DFT results

Q: What does HSE give for antiperovskite Sr3SbN (Pm-3m)?
A: The optical birefringence at a wavelength of 193 nm based on the HSE06 electronic structure is 0.000 and the HSE06 refractive index at 193 nm is 0.87.